Calculated properties

Task: estimate the r²SCAN+rVV10 result for Cs₂PdO₂ in I4/mmm, No. 139.
Answer: total magnetic moment per formula unit 0.00 μB

Task: estimate the r²SCAN+rVV10 result for zinc-blende AlAs in F-43m, No. 216.
Answer: total magnetic moment per formula unit 0.00 μB

Q: What does DFT-PBEsol give for Ti3RhCo2 in P4/mmm (remark: doubtful)?
A: The total magnetic moment per formula unit is 0.95 μB.

Q: What does DFT-PBE give for Li2MnSb in Fm-3m?
A: The total magnetic moment per formula unit is 4.4 μB.

Q: What does DFT-r2SCAN give for Tl₂Pb₅Bi₂Te₁₀ in R-3m, No. 166?
A: The total magnetic moment per formula unit is 0.00 μB.

Task: estimate the DFT-r2SCAN result for CaMgZr₂N₄ in R3m, No. 160.
Answer: total magnetic moment per formula unit 0.00 μB

Q: What does r²SCAN+U give for KVTeO₆ in Ima2, No. 46?
A: The total magnetic moment per formula unit is 0.00 μB.

Task: estimate the DFT (LDA) result for CrB-type BaPb.
Answer: total magnetic moment per formula unit 0.00 μB